{"compound": "NaLi2BiBr6 (sodium lithium bismuth bromide)", "space_group": "R-3", "system": "+2.25% isotropic strain within the (0001) plane", "method": "r2SCAN", "lattice constant a [Å]": 7.138, "lattice constant c [Å]": 20.39, "density [g/cm³]": 4.016, "mean distance to the nearest neighbour [Å]": 2.755, "shortest distance from Na to its first shell of neighbours [Å]": 2.978, "longest distance from Na to its first shell of neighbours [Å]": 2.978}
{"compound": "MgLu2HfO6 (magnesium lutetium hafnium oxide)", "space_group": "R-3", "method": "HSEsol", "lowest optical phonon at the zone centre (negative if imaginary) [cm⁻¹]": 115.2}
{"compound": "magnesium hexafluorostannate (MgSnF6)", "space_group": "R-3", "system": "T = 600 K", "method": "r2SCAN", "lattice thermal conductivity [W/(m K)]": 3.0, "isotopically pure lattice thermal conductivity [W/(m K)]": 3.0, "lattice thermal conductivity in 100 nm grains [W/(m K)]": 2.7, "lattice thermal diffusivity [mm²/s]": 1.0, "isochoric heat capacity [MJ/(m³ K)]": 2.92, "heat capacity weighted anharmonic linewidth percent of frequency": 5.6}
{"compound": "ordered RhGa0.8Al0.2", "space_group": "P4/mmm", "method": "r2SCAN", "field gradient Vzz (Al) [×10²¹ V/m²]": 0.31, "field gradient's asymmetry (Al)": 0.00, "quadrupole coupling size (Al) [MHz]": 1.10, "highest NQR line (Al) [MHz]": 0.330}
{"compound": "SrSn2Se5 (strontium tin selenide)", "space_group": "C2/c", "system": "spin polarisation off", "method": "r2SCAN", "energy of formation [eV/atom]": -0.88}
{"compound": "Pd3PtPb4", "space_group": "Pm", "method": "PET-MAD-S 1.6 (machine-learned potential)", "lowest optical phonon at the zone centre (negative if imaginary) [cm⁻¹]": 50.08}
{"compound": "LiMgTi2TaC2O3", "space_group": "R3m", "method": "r2SCAN", "net moment [μB/atom]": 0.00}
{"compound": "MgAg2GeSe4", "space_group": "C2", "method": "PBEsol", "onset of strong absorption (10 per μm) [eV]": 1.498, "reflectance at 589 nm [%]": 23.86, "refractive index at 589 nm": 2.463, "extinction coefficient at 589 nm": 0.974, "refractive index at 193 nm": 1.864, "extinction coefficient at 193 nm": 2.046}